ZrPd8 (Immm) / PET-MAD-S 1.6 (machine-learned potential) / conventional cell volume: 279.9 Å³ / number of atoms in the cell: 18
CdPb3S2Se2 (I4/mmm) / r2SCAN meta-GGA / conventional cell volume (16 atoms): 424.9 Å³
MgTiIrTl (F-43m) / DFT-LDA / conventional cell volume (Z = 4): 260.7 Å³
NaAg2TaTe4 (P-42m) / r2SCAN meta-GGA / conventional cell volume: 314.0 Å³ / number of atoms in the cell: 8
BaMg2O3 (Cmc21) / r2SCAN meta-GGA / conventional cell volume (Z = 4): 361.9 Å³ / volume per atom: 15.08 Å³
WCu4 (R-3m) / r2SCAN meta-GGA / conventional cell volume (hexagonal axes): 190.6 Å³ / number of atoms in the cell: 15 / volume per atom: 12.71 Å³
PdAuSn8 (C222) / GGA-PBEsol / conventional cell volume: 482.4 Å³ / number of atoms in the cell: 20
SnGeSb2Te5 (Cm) / MACE-MPA-0 (machine-learned potential) / conventional cell volume: 606.7 Å³ / number of formula units Z: 2
β-Zr (Im-3m) / r2SCAN+SOC / conventional cell volume: 45.93 Å³ / number of atoms in the cell: 2
Y3Tl2Zn (P-3m1) / GGA-PBEsol / conventional cell volume (Z = 1): 148.6 Å³
HfNb2Mo3 (Cmmm) / r2SCAN meta-GGA / conventional cell volume: 205.9 Å³ / number of formula units Z: 2
RbCo3Ru4O12 (Im-3) / r2SCAN meta-GGA / conventional cell volume (40 atoms): 413.2 Å³ / volume per atom: 10.33 Å³